DFT results

At the r²SCAN+rVV10 level, monoclinic AsSb₂Sn₆Te₃ (No. 12) shows a number of electrons in occupied 5s states per Sn atom of 1.7, a centroid of the occupied Sn 5s PDOS (E_F = 0) of -6.56 eV, a number of electrons in occupied 5p states per Sn atom of 2.1, a number of electrons in occupied 5s states per Sb atom of 1.6, a centroid of the occupied Sb 5s PDOS (E_F = 0) of -9.27 eV and a number of electrons in occupied 5p states per Sb atom of 3.4.